Simulation summary

We ran DFT-r2SCAN on Ti2TaWN4 (No. 187) and found that its unit cell volume is 80.72 Å³, its number of atoms in the cell is 8 and its volume per atom is 10.09 Å³.
We ran DFT-r2SCAN on TaRu (P4/mmm) and found that its unit cell volume is 31.44 Å³ and its number of atoms in the cell is 2.
We ran DFT-r2SCAN on Au5BO4 (P-42m) and found that its unit cell volume (Z = 1) is 147.9 Å³.
We ran r2SCAN+rVV10 on ZnPd(NH3)4(C2O4)2·4H2O (No. 23) and found that its unit cell volume (Z = 2) is 758.5 Å³.
We ran WC on Sr4CaS5 (No. 139) and found that its unit cell volume is 521.5 Å³, its number of formula units Z is 2 and its volume per atom is 26.08 Å³.
We ran DFT-r2SCAN on LiFe6Ge6 (No. 191) and found that its unit cell volume is 176.5 Å³ and its number of formula units Z is 1.
We ran DFT (LDA) on CdZnS2 (No. 115) and found that its unit cell volume is 86.03 Å³ and its number of formula units Z is 1.
We ran DFT-r2SCAN on SnGeO4 (No. 65) and found that its unit cell volume is 128.6 Å³, its number of formula units Z is 2 and its volume per atom is 10.72 Å³.
When VWC2 (Pmm2) is calculated with MACE-MPA-0 (machine-learned potential), the unit cell volume is 39.34 Å³ and the number of formula units Z is 1.
When sphalerite-type CdSe is calculated with TPSS, the unit cell volume (Z = 4) is 238.1 Å³.
When Fr8ZrTiTe8 (Amm2) is calculated with PET-MAD-S 1.6 (machine-learned potential), the unit cell volume is 1887 Å³, the number of atoms in the cell is 36 and the volume per atom is 52.41 Å³.
We ran DFT-r2SCAN on Th2GeAs (No. 166) and found that its unit cell volume (hexagonal axes, Z = 3) is 333.7 Å³.
We ran DFT-HSE06 on schafarzikite-type ZnSb2O4 and found that its unit cell volume is 442.1 Å³ and its number of formula units Z is 4.
When SnSiGe2 (No. 115) is calculated with GFN1-xTB (tight binding), the unit cell volume (4 atoms) is 101.0 Å³ and the volume per atom is 25.24 Å³.
When Sr7Al12ReO24Se2 (Cm) is calculated with DFT-r2SCAN, the unit cell volume is 1599 Å³, the number of formula units Z is 2 and the volume per atom is 17.38 Å³.
We ran DFT (LDA) on Mn4CoIr3Si4 (No. 6) and found that its unit cell volume (12 atoms) is 150.9 Å³.
When Al13P2 (No. 166) is calculated with PET-MAD-S 1.6 (machine-learned potential), the unit cell volume (hexagonal axes) is 1099 Å³, the number of atoms in the cell is 45 and the volume per atom is 24.42 Å³.
When Hf2ZrNbO8 (No. 115) is calculated with PET-OMAD-S (machine-learned potential), the unit cell volume (12 atoms) is 129.4 Å³ and the volume per atom is 10.78 Å³.
We ran DFT-PBEsol on IrPdSi2 (P21/m) and found that its unit cell volume is 115.1 Å³, its number of atoms in the cell is 8 and its volume per atom is 14.39 Å³.
When Hg3SeTe2 (No. 115) is calculated with DFT-r2SCAN, the unit cell volume is 401.6 Å³, the number of formula units Z is 2 and the volume per atom is 33.47 Å³.
When YTh5 (No. 65) is calculated with DFT-r2SCAN, the unit cell volume is 386.8 Å³ and the number of atoms in the cell is 12.
We ran revTPSS on CaNi3 (R-3m) and found that its unit cell volume (hexagonal axes, 36 atoms) is 501.1 Å³.
We ran SevenNet-l3i5 (machine-learned potential) on MnRuSi (No. 8) and found that its unit cell volume is 147.8 Å³ and its number of formula units Z is 4.
When Ba2SnPbHf4O12 (No. 25) is calculated with AM05, the unit cell volume (20 atoms) is 284.5 Å³.